Simulation summary

Li2TiSnO2(AsO4)2 (P21/m)
functional: r2SCAN+rVV10
holes' least distance to the next band, among the states near their edge: 0.00 eV
hole mass in the lightest direction: 2.00 mₑ
hole mass in the heaviest direction: 28.81 mₑ
distance from the holes' edge to the other spin's: 0.00 eV
holes' distance to the next band at their edge: 0.03 eV